First-principles data

HSE06 hybrid DFT gives Tl2PbO4 [No. 62] a unit cell volume of 412.4 Å³ and a number of formula units Z of 4.